Simulation summary

tetragonal LiMg2NTe [P4/mmm, #123] was studied in revTPSS, where its me* equals 0.15 m_e.
orthorhombic RbAgNpS3 [Cmcm, #63] was studied in r2SCAN+rVV10, where its me* equals 4.40 m_e.
monoclinic Ca4SbAsBr2 [P2/m, #10] was studied in r2SCAN+rVV10, where its me* equals 0.46 m_e.
orthorhombic Zn2OCl2 [Fddd, #70] (+1% uniaxial strain parallel to [001]) was studied in hybrid DFT (HSE06), where its me* equals 0.32 m_e.
Within hybrid DFT (HSE06), triclinic Li2InScSSe3 [P1, #1] (lattice fixed to that of Li2InAlSSe3) is found to have a me* of 0.72 m_e.
orthorhombic BaSr2O3 [Cmcm, #63] was studied in DFT (r2SCAN), where its me* equals 0.75 m_e.
Within DFT (r2SCAN), tetragonal Li2CaPbF8 [I-4, #82] is found to have a me* of 1.30 m_e.
trigonal BaPbOsO6 [P312, #149] was studied in DFT (r2SCAN), where its me* equals 2.80 m_e.
Within SCAN+rVV10, orthorhombic ordered Ba0.5Sr0.25Ca0.25Se [Cmmm, #65] (remark: doubtful) is found to have a me* of 0.41 m_e.
Within GLLB-SC, orthorhombic ordered Cd2Si0.5Ge0.5Se4 [Amm2, #38] is found to have a me* of 0.20 m_e.
BiCuO2 [R-3m] was studied in hybrid DFT (HSE06), where its me* equals 0.43 m_e.
Within rVV10, monoclinic C5H5FBrN [P21/m, #11] (under 1.5 GPa) is found to have a me* of 1.78 m_e.